Calculated properties

## orthorhombic HfTe5 [Cmcm, orthorhombic]
r2SCAN+rVV10 results
energy width of the hyperbolic regime: 0.00 eV
C* value in CIELAB colour space: 9
color coordinate L*: 71
redness (a*): 4
CIE 1976 colour parameter b*: 8
planar-surface α_s: 53 %

## ScFeAl [Cmcm]
DFT-r2SCAN results
energy width of the hyperbolic regime: 0.00 eV
C* value in CIELAB colour space: 4
color coordinate L*: 78
redness (a*): 0.00
CIE 1976 colour parameter b*: 4
minimum plasma energy over polarizations: 2.46 eV